First-principles data

Crystal; Space group; System; Method; Remark; Result
Ba4SrIr; C2/c, #15; -; DFT-r2SCAN; -; "mean Bader charge (Ba) 0.70 e; mean Bader charge (Sr) -0.63 e; mean Bader charge (Ir) -2.16 e"
Sr2RuPt3Ge4; P-4m2, #115; -; DFT-r2SCAN; -; "nearest neighbours (Pt–Ge) 2.51 Å; nearest neighbours (Ru–Ge) 2.51 Å; nearest neighbours (Sr–Pt) 3.29 Å"
FeNi6Pd; P-6m2, #187; -; DFT-r2SCAN; -; "interband ε2 (0.5 eV) 64; interband ε2 (0.75 eV) 38; interband ε2 (1 eV) 36; interband ε2 (1.25 eV) 34; interband ε2 (1.5 eV) 33; interband ε2 (2 eV) 27"
BaSr4Ca; P4/mmm, #123; -; DFT-PBEsol; -; volume 50.7 Å³/atom
Rb2AgCuCl6; I4/mmm, #139; -; r2SCAN+U+rVV10; -; "field gradient Vzz (Rb) 0.34 ×10²¹ V/m²; field gradient's asymmetry (Rb) 0.30; quadrupole coupling size (Rb) 1.09 MHz; highest NQR line (Rb) 0.552 MHz; field gradient Vzz (Ag) 3.06 ×10²¹ V/m²; field gradient's asymmetry (Ag) 0.09"
Mg2Rh5GeB2; P4/mbm, #127; -; r2SCAN + spin-orbit coupling; The undoped crystal's own electrons and holes change the coefficient by 10 μV/K or more up to 10²⁰ per cm³ at 300 K, up to 10²⁰ at 600 K and up to 10²¹ at 900 K, and the second set's often at heavier doping and lower temperature too. Those values hang on the overlap, and on giving electrons and holes the same relaxation time. r2SCAN can close a real gap; "undoped Seebeck coefficient (300 K) 22 μV/K; undoped Seebeck coefficient (600 K) 26 μV/K; undoped Seebeck coefficient (900 K) 28 μV/K"
Sr2LaGaO5; Fmmm, #69; antisite Ga on the La sublattice; r2SCAN with HSE06 band edges; -; "unpaired electrons (charge +2) 0.00; unpaired electrons (charge +1) 1; unpaired electrons (charge 0) 0.00; unpaired electrons (charge -2) 0.00"
SrSbF7; P-1, #2; -; DFT-r2SCAN; -; "elastic constant (C44) 24.8 GPa; elastic constant (C55) 9.5 GPa; elastic constant (C66) 13.8 GPa; elastic constant (C14) 2.9 GPa; elastic constant (C15) 2.6 GPa; elastic constant (C16) 3.0 GPa"
silver(I) cyanate; P21/m, #11; (001) surface, O termination above C and N; r2SCAN+rVV10; -; outer atoms move out from slab middle (O) -0.05 Å
K3VO2(SO4)2; P21; electrons; r2SCAN + spin-orbit coupling; The electrons are so heavy that they may hop rather than move in bands, which the calculation assumes; "Seebeck coefficient at 300 K (doping 1e+18 per cm³) -802 μV/K; Seebeck coefficient at 300 K (doping 1e+19 per cm³) -604 μV/K; Seebeck coefficient at 300 K (doping 1e+20 per cm³) -405 μV/K; Seebeck coefficient at 300 K (doping 1e+21 per cm³) -201 μV/K"
Ca4P6O19; P-1, #2; -; DFT-r2SCAN; without LO-TO splitting; top optical phonon 1302 cm-1
Sr2Ru2Ge2N; C2/m, #12; -; DFT-r2SCAN; -; resistivity times mean free path along worst axis 63.2 ×10⁻¹⁶ Ω m²
Mg2CrIr5B2; P4/mbm, #127; -; DFT-r2SCAN; -; "log moment slope with log volume 1.49; hydrostatic bulk modulus 232 GPa"
KCeSiS4; P21/m; (010) surface, ending in half a plane of S over KCeSiS2; r2SCAN+rVV10; -; "filled surface states above valence top 0.15 eV; tensile surface stress averaged over directions -0.1 N/m"
half-Heusler TiNiPb; F-43m; -; DFT-HSE06; -; theoretical band gap 0.44 eV
LiCa2BiO; P4/mmm; (101) surface; r2SCAN+rVV10; -; surface energy 0.85 J/m2
HoRh2Sn; I4/mmm, #139; (112) surface; the study of adsorption in HSE06+D4 (starting from r2SCAN's structures); -; "adsorption energy of H by HSE06+D4 -0.76 eV; adsorption energy of S by HSE06+D4 -2.17 eV; adsorption energy of H less that of S by HSE06+D4 1.40 eV"
Y2Pt3RhAl2; P3m1, #156; -; DFT (LDA); -; volume 17.7 Å³/atom
NaCaCO3F; P-6m2, #187; -; DFT-PBEsol; -; "lowest optical phonon at the zone centre (negative if imaginary) -57.39 cm⁻¹; mean electronic relative permittivity 2.392; long-wavelength refractive index (mean over directions) 1.547; birefringence (extraordinary less ordinary index) -0.142"
Ti3In; Pm-3n; -; DFT-r2SCAN; -; "electrons per atom (filled shells, Ti 3d) 2.9; band centre from the Fermi level (filled shells, Ti 3d) -1.23 eV; electrons per atom (filled shells, In 5s) 1.2; band centre from the Fermi level (filled shells, In 5s) -6.43 eV; electrons per atom (filled shells, In 5p) 2.9; band centre from the Fermi level (filled shells, In 5p) -2.45 eV"
PdGaRhO6; P42nm, #102; -; r2SCAN shifted to the HSE06 gap; -; "theoretical onset above band gap 0.04 eV; onset of direct absorption at 10 per μm 1.35 eV; direct absorption at 589 nm 43 per μm; efficiency of an ideal solar cell 0.5 μm thick by direct absorption 32.3 %"
FeB-type HfSi; Pnma; -; DFT-r2SCAN; -; theoretical band gap with spin-orbit coupling 0.00 eV
Y2HfS5; Pnma, #62; 600 K; DFT-r2SCAN; -; "cubic forces at classical thermal displacements percent of harmonic 22; four phonon percent of heat carrying phonons scattering 6; tunnelling percent of conductivity 20"
BaYAgTe2Se; Cmcm, #63; -; r2SCAN+rVV10; -; "gap slope with pressure -59.0 meV/GPa; theoretical gap slope with log volume 2.66 eV; hydrostatic bulk modulus 45.2 GPa"